Simulation summary

r2SCAN predicts that La3Ni2In3 (P-62m) has a unit cell volume of 200.6 Å³ and a number of formula units Z of 1.
PBE gives HfTaO4 (P21/c) a volume of the unit cell of 148.7 Å³, a number of formula units Z of 2 and a volume per atom of 12.39 Å³.